Simulation summary

With r2SCAN meta-GGA, we obtain for MnRh2Ga2Al2 (space group No. 166) a unit cell volume (hexagonal axes, 21 atoms) of 311.0 Å³ and a volume per atom of 14.81 Å³.

With MACE-MPA-0 (machine-learned potential), we obtain for Cs2Ge2Cl3I3 (space group No. 115) a unit cell volume of 375.0 Å³ and a number of formula units Z of 1.

Calculations on YPt2Sn (space group No. 225) with r2SCAN meta-GGA yield a cell volume V of 311.5 Å³ and a number of atoms in the cell of 16.

With SevenNet-l3i5 (machine-learned potential), we obtain for cubic perovskite CsCdF3 (space group No. 221) a conventional cell volume (Z = 1) of 95.05 Å³ and a volume per atom of 19.01 Å³.

With r2SCAN meta-GGA, we obtain for Na3Cd2OsO6 (space group No. 12) a cell volume V of 297.1 Å³ and a number of atoms in the cell of 24.

With DFT (PBEsol), we obtain for MgHgZnTe3 (space group No. 156) a cell volume of 191.5 Å³ and a number of atoms in the cell of 6.

Calculations on PtInPb (space group No. 129) with HSE06 hybrid DFT yield a conventional cell volume (6 atoms) of 142.0 Å³ and a volume per atom of 23.66 Å³.

Calculations on rutile WO2 (space group P42/mnm) with DFT (PBEsol) yield a unit-cell volume (6 atoms) of 65.98 Å³.

Calculations on SrAg2GeS3Se (space group P1) with r2SCAN meta-GGA yield a cell volume V (Z = 1) of 187.2 Å³.

With HSE06 hybrid DFT, we obtain for Li3Ga2N3 (space group No. 186) a unit cell volume (16 atoms) of 153.8 Å³.

With optB88-vdW, we obtain for HfNbInC (space group No. 164) a volume of the conventional unit cell of 134.4 Å³, a number of formula units Z of 2 and a volume per atom of 16.80 Å³.

With r²SCAN-L, we obtain for WCo2Ni (space group P4/mmm) a unit cell volume (Z = 1) of 46.24 Å³.

Calculations on B2 TiRe with DFT-LDA yield a unit-cell volume (2 atoms) of 28.59 Å³.

With r2SCAN meta-GGA, we obtain for BaAl2Si2 (space group No. 164) a unit cell volume (5 atoms) of 121.3 Å³.

Calculations on Mg5Zn3Ta4O18 (space group P3) with r2SCAN meta-GGA yield a volume of the conventional unit cell (30 atoms) of 324.9 Å³.

Calculations on InGaAl2O6 (space group Cm) with SevenNet-0+D3(BJ) (machine-learned potential) yield a unit-cell volume (20 atoms) of 217.0 Å³.

With r2SCAN meta-GGA, we obtain for ZrAgAu (space group P21/m) a conventional cell volume (Z = 2) of 112.5 Å³ and a volume per atom of 18.75 Å³.

With SevenNet-0 (machine-learned potential), we obtain for LiCuSi (space group P-62m) a conventional cell volume of 124.5 Å³, a number of atoms in the cell of 9 and a volume per atom of 13.84 Å³.

With HSE06 hybrid DFT, we obtain for Sr2LaSc3Sn2O12 (space group R3) a cell volume (hexagonal axes, 60 atoms) of 785.3 Å³.

Calculations on Na2InSbI5Br (space group No. 1) with MACE-MPA-0 (machine-learned potential) yield a unit cell volume of 416.7 Å³ and a number of atoms in the cell of 10.

With BEEF-vdW, we obtain for MnFe2Si3 (space group No. 65) a volume of the conventional unit cell (12 atoms) of 160.4 Å³.

With r²SCAN+U, we obtain for Co2Ga4O9 (space group C2/m) a unit cell volume of 600.0 Å³ and a number of atoms in the cell of 60.

With vdW-DF-cx, we obtain for PbSbO2I (space group No. 12) a unit cell volume (20 atoms) of 427.0 Å³ and a volume per atom of 21.35 Å³.

Calculations on C14F8S2 (space group No. 14) with HSE06+D3 yield a cell volume V (Z = 2) of 644.1 Å³.